r2SCAN+rVV10 run on Pb(IO3)2 (lead iodate) (Pbcn) finished: lead phonon band centre = 72 cm-1, iodine phonon band centre = 198 cm-1, oxygen phonon band centre = 392 cm-1
r2SCAN meta-GGA run on Be3Al2Si6O18 (beryllium aluminum silicate) (P6/mcc) finished: beryllium phonon band centre = 638 cm-1, aluminum phonon band centre = 414 cm-1, silicon phonon band centre = 622 cm-1, oxygen phonon band centre = 543 cm-1
r2SCAN meta-GGA run on normal spinel Mg2SnO4 (Fd-3m) finished: magnesium phonon band centre = 342 cm-1, tin phonon band centre = 202 cm-1, oxygen phonon band centre = 457 cm-1
r2SCAN meta-GGA run on Sr2MnN3 (P-1) finished: strontium phonon band centre = 132 cm-1, manganese phonon band centre = 343 cm-1, nitrogen phonon band centre = 450 cm-1
r2SCAN+rVV10 run on Ba2ClP7 (P21/m) finished: barium phonon band centre = 78 cm-1, phosphorus phonon band centre = 284 cm-1, chlorine phonon band centre = 113 cm-1
r2SCAN meta-GGA run on Ni16Si7V6 G-phase finished: vanadium phonon band centre = 174 cm-1, nickel phonon band centre = 222 cm-1, silicon phonon band centre = 344 cm-1
r2SCAN meta-GGA run on Y2Si2O7 (yttrium disilicate) (Pnma) finished: yttrium phonon band centre = 183 cm-1, silicon phonon band centre = 594 cm-1, oxygen phonon band centre = 488 cm-1
r2SCAN meta-GGA run on BiRhSe (P213) finished: bismuth phonon band centre = 109 cm-1, rhodium phonon band centre = 171 cm-1, selenium phonon band centre = 172 cm-1